Calculations on Sc5Si4 in Pnma with r2SCAN meta-GGA (remark: metallic, and in good metals electrons carry most of the heat) yield a ratio of bulk modulus to shear modulus of 1.63, a longitudinal wave speed cL of 7.21 km/s, a vt of 4.19 km/s, a mean sound velocity vm of 4.65 km/s, a Debye temperature TD of 519 K and a minimum lattice thermal conductivity of 1.2 W m-1 K-1.

Calculations on Ag5CdSr in I-4m2 with TM (remark: doubtful) yield a density of states within about 0.2 eV of the Fermi energy of 0.425 states/eV per atom.